Calculated properties

* R8 Si (space group R-3): GFN1-xTB (tight binding) bulk elastic modulus 72 GPa; vs experiment: bulk modulus = 108 GPa (Si-XII (r8), pressure derivative fixed at 5, compression)
* AlInSb2 (space group P-4m2): PET-OMAD-S (machine-learned potential) bulk elastic modulus 46 GPa
* Ru2CuAl (space group I-4m2): DFT (PBEsol) bulk elastic modulus 229 GPa
* Sc3TiRu4 (space group Im-3m): PET-OMAD-S (machine-learned potential) bulk elastic modulus 156 GPa